r2SCAN predicts that Au<sub>4</sub>CaSi<sub>2</sub> in Cmmm has a unscreened plasma energy of free electrons of 6.16 eV, a least unscreened plasma energy over polarisations of 5.78 eV, a lowest plasmon of 13.18 eV, a plasmonic quality −ε1/ε2 at 633 nm of 0.32, a sunlight absorbed by an opaque piece of 37 % and a daylight through a 10 nm film of 34 %.